Computed values

| Compound | Symmetry | Theory | Electronic density of states at the Fermi level N(E$_{F}$) [per eV per atom] |
|---|---|---|---|
| Nb3Ni | Cmmm | r2SCAN | 0.81 |
| Ti$_{2}$SnC MAX phase | - | r2SCAN | 0.43 |
| MgInSn$_{2}$ | Cmcm | r2SCAN | 0.42 |
| TaNbGaC | P6$_{3}$mc | r2SCAN | 0.40 |
| Sn3Sb | P4/mmm | r2SCAN+rVV10 | 0.55 |
| SrCa$_{4}$Au$_{2}$ | P2$_{1}$/m | r2SCAN | 0.83 |
| BaPt$_{4}$In | F-43m | r2SCAN | 0.30 |
| YPd$_{6}$Zn$_{5}$ | Cmmm | r2SCAN | 0.28 |
| AgTe$_{2}$S | Cm | r2SCAN+rVV10 | 0.32 |
| Mg3Mn2Al18 | Fd-3m | r2SCAN | 0.37 |
| Ca$_{5}$Au$_{5}$Zn$_{2}$ | C2/m | r2SCAN | 0.50 |
| Pd$_{7}$Cu$_{3}$ | C2/m | r2SCAN | 0.99 |
| Li$_{4}$Sm$_{3}$Ge$_{4}$ | Immm | r2SCAN | 0.23 |
| Y$_{4}$Pd$_{3}$Si | Pmm2 | r2SCAN | 0.66 |
| Zr$_{12}$TaIn$_{3}$ | P4/mmm | r2SCAN | 0.90 |
| Sn$_{3}$SbTe$_{2}$ | I4mm | r2SCAN+rVV10 | 0.33 |